Calculated properties

Crystal  Symmetry  System  Theory  Remark  Result
In1 Na1 O6 Si2  C2/c  conduction electrons  HSE06 + SOC  -  Seebeck coefficient S at T = 300 K and doping concentration 1e+18 cm⁻³ -386 μV/K; Seebeck coefficient S at T = 300 K and doping concentration 1e+19 cm⁻³ -197 μV/K; Seebeck coefficient S at T = 300 K and doping concentration 1e+20 cm⁻³ -60 μV/K
Li2NiO2  Immm  electrons  HSE06 + SOC  -  Seebeck coefficient S at T = 300 K and doping concentration 1e+18 cm⁻³ -637 μV/K; Seebeck coefficient S at T = 300 K and doping concentration 1e+19 cm⁻³ -439 μV/K; Seebeck coefficient S at T = 300 K and doping concentration 1e+20 cm⁻³ -246 μV/K; Seebeck coefficient S at T = 300 K and doping concentration 1e+21 cm⁻³ -90 μV/K
S4 Se1 Te2 Y4  C2/m  p-type carriers  r²SCAN + SOC  -  Seebeck coefficient S at T = 300 K and doping concentration 1e+18 cm⁻³ 574 μV/K; Seebeck coefficient S at T = 300 K and doping concentration 1e+19 cm⁻³ 379 μV/K; Seebeck coefficient S at T = 300 K and doping concentration 1e+20 cm⁻³ 203 μV/K; Seebeck coefficient S at T = 300 K and doping concentration 1e+21 cm⁻³ 85 μV/K
wurtzstannite Cu₂HgGeS₄  -  p-type carriers  HSE06 + SOC  -  Seebeck coefficient S at T = 300 K and doping concentration 1e+18 cm⁻³ 546 μV/K; Seebeck coefficient S at T = 300 K and doping concentration 1e+19 cm⁻³ 351 μV/K; Seebeck coefficient S at T = 300 K and doping concentration 1e+20 cm⁻³ 173 μV/K; Seebeck coefficient S at T = 300 K and doping concentration 1e+21 cm⁻³ 66 μV/K
Cs1 F7 Sb2  C2/c  conduction electrons  HSE06 + SOC  -  Seebeck coefficient S at T = 300 K and doping concentration 1e+18 cm⁻³ -567 μV/K; Seebeck coefficient S at T = 300 K and doping concentration 1e+19 cm⁻³ -370 μV/K; Seebeck coefficient S at T = 300 K and doping concentration 1e+20 cm⁻³ -182 μV/K; Seebeck coefficient S at T = 300 K and doping concentration 1e+21 cm⁻³ -38 μV/K
Cd4 S1 Se2 Te1  I4̄2m  conduction electrons  r²SCAN + SOC  -  Seebeck coefficient S at T = 300 K and doping concentration 1e+18 cm⁻³ -213 μV/K; Seebeck coefficient S at T = 300 K and doping concentration 1e+19 cm⁻³ -72 μV/K
Au3 Rb2 Tl1  Pmma  p-type carriers  r²SCAN + SOC  The undoped crystal's own electrons and holes change the coefficient by 10 μV/K or more up to 10²⁰ per cm³ at 300 K, up to 10²⁰ at 600 K and up to 10²¹ at 900 K, and the second set's often at heavier doping and lower temperature too. Those values, of which some even have their sign reversed, hang on the overlap, and on giving electrons and holes the same relaxation time. r2SCAN can close a real gap. HSE06 gives these bands no gap  Seebeck coefficient S at T = 300 K and doping concentration 1e+18 cm⁻³ 0 μV/K; Seebeck coefficient S at T = 300 K and doping concentration 1e+19 cm⁻³ 0 μV/K; Seebeck coefficient S at T = 300 K and doping concentration 1e+20 cm⁻³ 2 μV/K; Seebeck coefficient S at T = 300 K and doping concentration 1e+21 cm⁻³ 11 μV/K
BaMo3O10  P21/c  holes  HSE06 + SOC  The holes are so heavy that they may hop rather than move in bands, which the calculation assumes  Seebeck coefficient S at T = 300 K and doping concentration 1e+18 cm⁻³ 776 μV/K; Seebeck coefficient S at T = 300 K and doping concentration 1e+19 cm⁻³ 578 μV/K; Seebeck coefficient S at T = 300 K and doping concentration 1e+20 cm⁻³ 379 μV/K; Seebeck coefficient S at T = 300 K and doping concentration 1e+21 cm⁻³ 181 μV/K